Computed values

Compound	Space group	Method	Result
Pa$_{2}$BeB$_{10}$	Pbam	r²SCAN	Pa 6d orbital occupancy per atom 2.3; protactinium 6d band centre (filled states only, Fermi level at zero) -5.14 eV; Pa 5f orbital occupancy per atom 1.8; protactinium 5f band centre (filled states only, Fermi level at zero) -1.55 eV; B 2p orbital occupancy per atom 2.4; boron 2p band centre (filled states only, Fermi level at zero) -5.63 eV
Ba$_{3}$Ir$_{2}$H$_{12}$	P$\bar{3}$m1	r²SCAN shifted to the HSE06 gap	refractive index perpendicular to the c axis at 589 nm 2.05; refractive index for 589 nm light polarised parallel to the c-axis 2.04
HfPd2Ag3	P4/nmm	r²SCAN	calculated band gap 0.00 eV
Sr$_{3}$AgGa	Cmcm	r²SCAN+rVV10	11 component of the elastic stiffness tensor in Voigt notation 51.3 GPa; 12 component of the elastic stiffness tensor in Voigt notation 15.8 GPa; 13 component of the elastic stiffness tensor in Voigt notation 12.2 GPa; 22 component of the elastic stiffness tensor in Voigt notation 35.8 GPa; 23 component of the elastic stiffness tensor in Voigt notation 15.4 GPa; 33 component of the elastic stiffness tensor in Voigt notation 52.3 GPa